DFT results

Ag2HgSiS4 (space group Pmn21), electrons by r2SCAN + spin-orbit coupling -> maximum S²σ/τ at 300 K 1.8 ×10¹⁰ W/(m K² s), maximum S²σ/τ at 600 K 4.9 ×10¹⁰ W/(m K² s), maximum S²σ/τ at 900 K 9.3 ×10¹⁰ W/(m K² s)
Zr(PO₄)F (space group C2/c), hole transport by HSE06 + spin-orbit coupling (remark: The holes are so heavy that they may hop rather than move in bands, which the calculation assumes) -> maximum S²σ/τ at 300 K 17 ×10¹⁰ W/(m K² s), maximum S²σ/τ at 600 K 24 ×10¹⁰ W/(m K² s), maximum S²σ/τ at 900 K 27 ×10¹⁰ W/(m K² s)
NbS₂Br₂ (space group P-1), conduction-band electrons by HSE06 + spin-orbit coupling -> maximum S²σ/τ at 300 K 9.0 ×10¹⁰ W/(m K² s), maximum S²σ/τ at 600 K 16 ×10¹⁰ W/(m K² s), maximum S²σ/τ at 900 K 21 ×10¹⁰ W/(m K² s)
CdGa₄Sb₄Se (space group R3m), hole transport by HSE06 + spin-orbit coupling -> largest ratio of power factor to scattering time at 300 K with a thermopower of at least 100 μV/K in magnitude 2.3 ×10¹⁰ W/(m K² s), largest ratio of power factor to scattering time at 600 K with a thermopower of at least 100 μV/K in magnitude 4.7 ×10¹⁰ W/(m K² s), largest ratio of power factor to scattering time at 900 K with a thermopower of at least 100 μV/K in magnitude 15 ×10¹⁰ W/(m K² s)
CaIn2O4 (space group Cmcm), holes by HSE06 + spin-orbit coupling -> maximum S²σ/τ at 300 K 24 ×10¹⁰ W/(m K² s), maximum S²σ/τ at 600 K 43 ×10¹⁰ W/(m K² s), maximum S²σ/τ at 900 K 49 ×10¹⁰ W/(m K² s)
FeB-type HfSi (space group Pnma), conduction-band electrons by HSE06 + spin-orbit coupling -> maximum S²σ/τ at 300 K 7.8 ×10¹⁰ W/(m K² s), maximum S²σ/τ at 600 K 26 ×10¹⁰ W/(m K² s), maximum S²σ/τ at 900 K 41 ×10¹⁰ W/(m K² s)
rhombohedral GeTe, hole transport by HSE06 + spin-orbit coupling -> maximum S²σ/τ at 300 K 18 ×10¹⁰ W/(m K² s), maximum S²σ/τ at 600 K 57 ×10¹⁰ W/(m K² s), maximum S²σ/τ at 900 K 110 ×10¹⁰ W/(m K² s)
Pb2MgWO6 (space group Fm-3m), holes by HSE06 + spin-orbit coupling -> maximum S²σ/τ at 300 K 10 ×10¹⁰ W/(m K² s), maximum S²σ/τ at 600 K 27 ×10¹⁰ W/(m K² s), maximum S²σ/τ at 900 K 47 ×10¹⁰ W/(m K² s)
RbVO2(IO3)2 (space group P-1), holes by r2SCAN + spin-orbit coupling (remark: The holes are so heavy that they may hop rather than move in bands, which the calculation assumes) -> maximum S²σ/τ at 300 K 3.1 ×10¹⁰ W/(m K² s), maximum S²σ/τ at 600 K 2.9 ×10¹⁰ W/(m K² s), maximum S²σ/τ at 900 K 4.0 ×10¹⁰ W/(m K² s)
SeO₂ (space group P2₁2₁2₁), hole transport by HSE06 + spin-orbit coupling (remark: The holes are so heavy that they may hop rather than move in bands, which the calculation assumes) -> maximum S²σ/τ at 300 K 21 ×10¹⁰ W/(m K² s), maximum S²σ/τ at 600 K 35 ×10¹⁰ W/(m K² s), maximum S²σ/τ at 900 K 37 ×10¹⁰ W/(m K² s)
ordered CuAlTe₁.₅S₀.₅ (space group C2), hole transport by r2SCAN + spin-orbit coupling -> largest ratio of power factor to scattering time at 300 K with a thermopower of at least 100 μV/K in magnitude 4.1 ×10¹⁰ W/(m K² s)
TiAs₂O₇ (space group C2/c), conduction-band electrons by HSE06 + spin-orbit coupling -> maximum S²σ/τ at 300 K 11 ×10¹⁰ W/(m K² s), maximum S²σ/τ at 600 K 21 ×10¹⁰ W/(m K² s), maximum S²σ/τ at 900 K 24 ×10¹⁰ W/(m K² s)
Ba₆Te₂Se₃S (space group C2/m), hole transport by HSE06 + spin-orbit coupling -> maximum S²σ/τ at 300 K 5.2 ×10¹⁰ W/(m K² s), maximum S²σ/τ at 600 K 15 ×10¹⁰ W/(m K² s), maximum S²σ/τ at 900 K 24 ×10¹⁰ W/(m K² s)
Bi₄O₄Se₃ (space group Amm2), conduction-band electrons by HSE06 + spin-orbit coupling -> maximum S²σ/τ at 300 K 5.8 ×10¹⁰ W/(m K² s), maximum S²σ/τ at 600 K 15 ×10¹⁰ W/(m K² s), maximum S²σ/τ at 900 K 26 ×10¹⁰ W/(m K² s)
Ca₂GeO₄ (space group Fddd), hole transport by r2SCAN + spin-orbit coupling -> maximum S²σ/τ at 300 K 15 ×10¹⁰ W/(m K² s), maximum S²σ/τ at 600 K 22 ×10¹⁰ W/(m K² s), maximum S²σ/τ at 900 K 24 ×10¹⁰ W/(m K² s)
HgGeSe (space group C2/m), conduction-band electrons by HSE06 + spin-orbit coupling -> maximum S²σ/τ at 300 K 4.0 ×10¹⁰ W/(m K² s), maximum S²σ/τ at 600 K 14 ×10¹⁰ W/(m K² s), maximum S²σ/τ at 900 K 29 ×10¹⁰ W/(m K² s)
Ca4P2Se (space group Fd-3m), holes by r2SCAN + spin-orbit coupling -> maximum S²σ/τ at 300 K 53 ×10¹⁰ W/(m K² s), maximum S²σ/τ at 600 K 57 ×10¹⁰ W/(m K² s), maximum S²σ/τ at 900 K 58 ×10¹⁰ W/(m K² s)
WTe2 (space group Pmn21), holes by r2SCAN + spin-orbit coupling (remark: The undoped crystal's own electrons and holes change the coefficient by 10 μV/K or more up to 10²⁰ per cm³ at 300 K, up to 10²¹ at 600 K and up to 10²¹ at 900 K, and the second set's often at heavier doping and lower temperature too. Those values, of which some even have their sign reversed, hang on the overlap, and on giving electrons and holes the same relaxation time. r2SCAN can close a real gap. HSE06 gives these bands no gap) -> maximum S²σ/τ at 300 K 11 ×10¹⁰ W/(m K² s), maximum S²σ/τ at 600 K 22 ×10¹⁰ W/(m K² s), maximum S²σ/τ at 900 K 22 ×10¹⁰ W/(m K² s)
antiperovskite Mg₃BiN, conduction-band electrons by r2SCAN + spin-orbit coupling (remark: The undoped crystal's own electrons and holes change the coefficient by 10 μV/K or more up to 10¹⁸ per cm³ at 900 K, and the second set's often at heavier doping and lower temperature too. Those values hang on the gap, and on giving electrons and holes the same relaxation time. r2SCAN usually makes a gap too narrow. HSE06 gives these bands a gap of 0.80 eV) -> maximum S²σ/τ at 300 K 7.6 ×10¹⁰ W/(m K² s), maximum S²σ/τ at 600 K 28 ×10¹⁰ W/(m K² s), maximum S²σ/τ at 900 K 59 ×10¹⁰ W/(m K² s)
BaGa₂SiS₆ (space group P1), hole transport by HSE06 + spin-orbit coupling -> maximum S²σ/τ at 300 K 20 ×10¹⁰ W/(m K² s), maximum S²σ/τ at 600 K 28 ×10¹⁰ W/(m K² s), maximum S²σ/τ at 900 K 30 ×10¹⁰ W/(m K² s)
SrB₂O₄ (space group P2₁/c), hole transport by r2SCAN + spin-orbit coupling (remark: The holes are so heavy that they may hop rather than move in bands, which the calculation assumes) -> maximum S²σ/τ at 300 K 11 ×10¹⁰ W/(m K² s), maximum S²σ/τ at 600 K 12 ×10¹⁰ W/(m K² s), maximum S²σ/τ at 900 K 12 ×10¹⁰ W/(m K² s)
AlTaO₄ (space group Pnc2), hole transport by HSE06 + spin-orbit coupling -> maximum S²σ/τ at 300 K 10 ×10¹⁰ W/(m K² s), maximum S²σ/τ at 600 K 24 ×10¹⁰ W/(m K² s), maximum S²σ/τ at 900 K 37 ×10¹⁰ W/(m K² s)
MgHfF₆ (space group Fm-3m), hole transport by r2SCAN + spin-orbit coupling -> maximum S²σ/τ at 300 K 36 ×10¹⁰ W/(m K² s), maximum S²σ/τ at 600 K 49 ×10¹⁰ W/(m K² s), maximum S²σ/τ at 900 K 52 ×10¹⁰ W/(m K² s)
Y(SeO₃)F (space group P2₁/m), hole transport by HSE06 + spin-orbit coupling -> maximum S²σ/τ at 300 K 14 ×10¹⁰ W/(m K² s), maximum S²σ/τ at 600 K 31 ×10¹⁰ W/(m K² s), maximum S²σ/τ at 900 K 41 ×10¹⁰ W/(m K² s)
Cu₂MgSiTe₃S (space group Cm), conduction-band electrons by HSE06 + spin-orbit coupling -> largest ratio of power factor to scattering time at 300 K with a thermopower of at least 100 μV/K in magnitude 4.3 ×10¹⁰ W/(m K² s), largest ratio of power factor to scattering time at 600 K with a thermopower of at least 100 μV/K in magnitude 17 ×10¹⁰ W/(m K² s)
Li₂BaCd₂Ge₂ (space group R-3m), conduction-band electrons by r2SCAN + spin-orbit coupling (remark: The undoped crystal's own electrons and holes change the coefficient by 10 μV/K or more up to 10²¹ per cm³ at 300 K, up to 10²¹ at 600 K and up to 10²¹ at 900 K, and the second set's often at heavier doping and lower temperature too. Those values hang on the overlap, and on giving electrons and holes the same relaxation time. r2SCAN can close a real gap. HSE06 gives these bands no gap) -> maximum S²σ/τ at 600 K 3.3 ×10¹⁰ W/(m K² s), maximum S²σ/τ at 900 K 3.8 ×10¹⁰ W/(m K² s)
Sr₂GaTaO₆ (space group I4/m), conduction-band electrons by r2SCAN + spin-orbit coupling -> maximum S²σ/τ at 300 K 11 ×10¹⁰ W/(m K² s), maximum S²σ/τ at 600 K 30 ×10¹⁰ W/(m K² s), maximum S²σ/τ at 900 K 41 ×10¹⁰ W/(m K² s)
CaAuSb (space group P6₃mc), hole transport by r2SCAN + spin-orbit coupling (remark: The undoped crystal's own electrons and holes change the coefficient by 10 μV/K or more up to 10²⁰ per cm³ at 300 K, up to 10²⁰ at 600 K and up to 10²⁰ at 900 K, and the second set's often at heavier doping and lower temperature too. Those values, of which some even have their sign reversed, hang on the overlap, and on giving electrons and holes the same relaxation time. r2SCAN can close a real gap) -> maximum S²σ/τ at 300 K 2.4 ×10¹⁰ W/(m K² s), maximum S²σ/τ at 600 K 5.9 ×10¹⁰ W/(m K² s), maximum S²σ/τ at 900 K 11 ×10¹⁰ W/(m K² s)
Cu₂In₂SiS₆ (space group Cc), hole transport by r2SCAN + spin-orbit coupling (remark: The undoped crystal's own electrons and holes change the coefficient by 10 μV/K or more up to 10¹⁸ per cm³ at 600 K and up to 10¹⁹ at 900 K, and the second set's often at heavier doping and lower temperature too. Those values, of which some even have their sign reversed, hang on the gap, and on giving electrons and holes the same relaxation time. r2SCAN usually makes a gap too narrow. HSE06 gives these bands a gap of 1.69 eV) -> maximum S²σ/τ at 300 K 9.2 ×10¹⁰ W/(m K² s), maximum S²σ/τ at 600 K 17 ×10¹⁰ W/(m K² s), maximum S²σ/τ at 900 K 20 ×10¹⁰ W/(m K² s)
TiO₂-II (space group Pbcn), hole transport by HSE06 + spin-orbit coupling -> maximum S²σ/τ at 300 K 14 ×10¹⁰ W/(m K² s), maximum S²σ/τ at 600 K 41 ×10¹⁰ W/(m K² s), maximum S²σ/τ at 900 K 61 ×10¹⁰ W/(m K² s)
CuAlCOCl4 (space group P-1), electrons by r2SCAN + spin-orbit coupling (remark: The electrons are so heavy that they may hop rather than move in bands, which the calculation assumes) -> maximum S²σ/τ at 300 K 3.8 ×10¹⁰ W/(m K² s), maximum S²σ/τ at 600 K 3.7 ×10¹⁰ W/(m K² s), maximum S²σ/τ at 900 K 3.2 ×10¹⁰ W/(m K² s)
wurtzite BP (space group P63mc), electrons by HSE06 + spin-orbit coupling -> largest ratio of power factor to scattering time at 300 K with a thermopower of at least 100 μV/K in magnitude 5.5 ×10¹⁰ W/(m K² s), largest ratio of power factor to scattering time at 600 K with a thermopower of at least 100 μV/K in magnitude 56 ×10¹⁰ W/(m K² s)